monoclinic SbPO4 [P21/m], scheme: MBD-FI, parts: layers / HSE06+MBD-FI (on r2SCAN+rVV10's structures) / exfoliation energy in HSE06+MBD-FI: 23.0 meV/Å²